First-principles data

formula	symmetry	case	method	basal-plane ρλ [10⁻¹⁶ Ω m²]	ρλ along the c-axis [10⁻¹⁶ Ω m²]
rhombohedral calcium subnitride	R-3m	-	r²SCAN	22.34	326.1
hexagonal lutetium diboride	P6/mmm	same cell size and shape as MgB2	r²SCAN	8.610	11.45
YGa2	P6/mmm	+2.4% biaxial strain in the (0001) plane	r²SCAN	14.31	10.80
tetragonal W3Ti	P4/mmm	-	r²SCAN	6.834	7.940